## MgLaZn2In (I-4m2, No. 119)
PET-MAD-S 1.6 (machine-learned potential) results
VRH shear modulus G: 27.47 GPa
E_VRH: 71.97 GPa
elastic stiffness coefficient c11: 87.95 GPa
elastic stiffness coefficient c12: 51.85 GPa
elastic stiffness coefficient c13: 50.61 GPa
elastic stiffness coefficient c33: 86.06 GPa

## Sb2STe2 (P2/m), -1% uniaxial strain along [010]
r²SCAN+rVV10 results
median photon energy of the optical transitions: 1.847 eV
strain energy Es: 0.608 meV atom⁻¹
longitudinal stress in uniaxial tension (+) or compression (−): -0.634 GPa

## yttrium tantalate (P2_1/c, No. 14), holes in the valence band
r²SCAN + SOC results
thermoelectric power at 600 K and a carrier density of 1e+18 cm⁻³: 836 uV/K
thermoelectric power at 600 K and a carrier density of 1e+19 cm⁻³: 638 uV/K
thermoelectric power at 600 K and a carrier density of 1e+20 cm⁻³: 440 uV/K
thermoelectric power at 600 K and a carrier density of 1e+21 cm⁻³: 249 uV/K

## Li6Sr3Nb2O11 (Pmma, No. 51)
r²SCAN results
modulus of elasticity in shear: 57.8 GPa
Young's modulus (Y): 146 GPa
Poisson's ratio: 0.26
density: 4.33 g/cm³
bulk modulus −V(∂P/∂V): 101 GPa
universal elastic anisotropy (AU): 0.10

## Sc2Rh2O7 (Fd-3m, No. 227)
r²SCAN results
B0: 222 GPa

## Pb3Si2C3 (Fmm2, No. 42)
HSE results
minimum optical phonon frequency ω_min at the Γ point (imaginary modes negative): -158.2 cm⁻¹

## Hf4SnC2Bi (P-6m2, No. 187)
r²SCAN results
density of states at the Fermi level with spin-orbit coupling: 0.41 per eV per atom

## melt-quenched amorphous (HfO2)0.581(Y2O3)0.117(ZrO2)0.179(SiO2)0.123
r²SCAN with HSE06's shift results
remark: a learned potential made the glass
calculated optical band gap (Tauc): 5.53 eV
n at 633 nm: 2.029

## Fe3Ta2S8 (Pbam, No. 55)
r²SCAN results
Ta-site μ_spin magnitude (incl. SOC): 0.16 Bohr magnetons
net spin moment with SOC: 6.00 μB per formula unit

## strontium aluminosilicate (P-3, No. 147)
r²SCAN0 results
calculated bandgap: 7.85 eV

## SrRuFeP2 (I-4m2, No. 119)
PET-OMat-S (machine-learned potential) results
E_f: -0.85 eV per atom

## Ir6Ge (P4/mmm, No. 123)
r²SCAN results
E_f: 0.08 eV per atom

## TlCuSbBr6 (C2, No. 5)
HSE results
calculated bandgap: 1.31 eV

## delafossite AgCoO2 (R-3m)
r²SCAN+U results
mean Bader atomic volume of silver: 16.5 Å^3
mean Bader atomic volume of cobalt: 7.2 Å^3
mean Bader atomic volume of oxygen: 9.9 Å^3

## MoSi2-type Ti2Pd (I4/mmm)
r²SCAN results
average partial charge on palladium by Bader partitioning: -1.49 e

## PdPS4 (P-1)
r²SCAN+rVV10 results
elastic tensor component C24: -11.1 GPa
elastic tensor component C25: 7.7 GPa
elastic tensor component C26: -5.7 GPa
elastic tensor component C34: -8.8 GPa
elastic tensor component C35: 4.1 GPa
elastic tensor component C36: -6.3 GPa